Calculated properties

When Ba₂Ga₂Sn₃ in C2/m, no. 12 is calculated with r²SCAN, the ΔE_hull is 64 meV atom⁻¹, the atomisation energy per atom is 3.36 eV atom⁻¹, the DOS(EF) is 0.34 per eV per atom, the Sommerfeld parameter γ from the bare DOS at EF is 5.53 mJ/(mol K²), the calculated density is 5.87 g cm⁻³ and the energy of formation including the spin-orbit interaction is -0.566 eV atom⁻¹.
We ran r²SCAN on Sc₅AuAl₄ in P4/mmm, no. 123 and found that its ΔE_hull is 26 meV atom⁻¹, its atomisation energy per atom is 4.33 eV atom⁻¹, its DOS(EF) is 0.50 per eV per atom, its Sommerfeld parameter γ from the bare DOS at EF is 11.7 mJ/(mol K²), its calculated density is 4.56 g cm⁻³ and its energy of formation including the spin-orbit interaction is -0.547 eV atom⁻¹.